Calculated properties

## BaCuRuF7 (Cc)
r2SCAN results
effective density of valence states at 300 K: 1.4e+21 per cm³
distance to the next valence band of its spin: 0.00 eV
distance to the valence top of the other spin: 0.41 eV